Calculated properties

Compound; Space group; System; Functional; Remark; Result
Mg3Pd4Pt3P2; Cmmm, orthorhombic; -; DFT-r2SCAN; -; "states at the Fermi level per eV per atom of its element (Pd 4d) 0.18; states at the Fermi level per eV per atom of its element (Pt 5d) 0.18; states at the Fermi level per eV per atom of its element (P 3p) 0.35"
Sc2ZrNi3Al3; Amm2, orthorhombic; -; DFT-r2SCAN; -; "quadrupole coupling size (Zr) 16.4 MHz; highest NQR line (Zr) 4.54 MHz"
Nb3Al2C; P4132, cubic; Co_{Nb} defect, 1 in 12; AM05; doubtful: it includes the strain energy of another functional's geometry; substitution energy 1.60 eV
Cs2KCrBr6; Fm-3m, cubic; -; r2SCAN+U+rVV10; -; mean electron mass 5.50 electron masses
Cs6Au4H; P4/mnc, tetragonal; -; DFT-r2SCAN; -; resistivity times mean free path along worst axis 109 ×10⁻¹⁶ Ω m²
KMg2Cd2Sb3; R-3m, rhombohedral; -; PET-OMat-S (machine-learned potential); -; volume 31.6 Å³ per atom
NbRu2Ir; P4/mmm, tetragonal; -; DFT-r2SCAN; -; "interband ε2 (0.5 eV) 69; interband ε2 (0.75 eV) 51; interband ε2 (1 eV) 42; interband ε2 (1.25 eV) 32; interband ε2 (1.5 eV) 26; interband ε2 (2 eV) 32"
Hf2PtGe2; C2/m; -; DFT-r2SCAN; -; "unscreened plasma energy of free electrons 2.66 eV; least unscreened plasma energy over polarisations 2.39 eV; lowest plasmon 18.76 eV; sunlight absorbed by an opaque piece 47 %; daylight through a 10 nm film 21 %; width of hyperbolic range 0.00 eV"
Li3RhH4; Cmcm, orthorhombic; -; DFT-r2SCAN; -; "highest phonon frequency 1918 cm-1; mean phonon frequency 679 cm-1; Debye temperature of the mean phonon frequency 1303 K; widest phonon gap 546 cm-1; zero point energy 126.3 meV/atom; isochoric specific heat at 298 K 0.875 J/(g K)"
Ca2MgAsP; Cmc21, orthorhombic; -; r2SCAN+SOC; -; "undoped Seebeck coefficient (a, 900 K) -624 μV/K; undoped Seebeck coefficient (b, 900 K) -27 μV/K; undoped Seebeck coefficient (c, 900 K) -205 μV/K"
Ti6AlP2; P-62m, hexagonal; -; DFT-r2SCAN; -; "elastic constant (C11) 263 GPa; elastic constant (C12) 101 GPa; elastic constant (C13) 98.5 GPa; elastic constant (C33) 192 GPa; elastic constant (C44) 94.9 GPa"
Rb2LuScS4; P-3m1, trigonal; -; optB86b-vdW; -; mean electron mass 0.75 electron masses
MgGeP; R-3m, rhombohedral; -; DFT-HSE06; -; calculated band gap 0.00 eV
CaLa2MgRu; P4/mmm, tetragonal; -; DFT-r2SCAN; -; volume 32.3 Å³ per atom
C11H9ClN2O4; P-1; -; r2SCAN+rVV10; -; "field gradient Vzz (Cl) 34.9 ×10²¹ V/m²; field gradient's asymmetry (Cl) 0.15; quadrupole coupling size (Cl) 69.0 MHz; highest NQR line (Cl) 34.6 MHz"
Ca2ZnO3; Immm, orthorhombic; -; LDA+U; -; volume 11.8 Å³ per atom